DFT results

| crystal | symmetry | method | interband ε2 (3 eV) | interband ε2 (5 eV) |
|---|---|---|---|---|
| monoclinic LaPtAuSn2 | P21/m | DFT (r2SCAN) | 12 | 7.0 |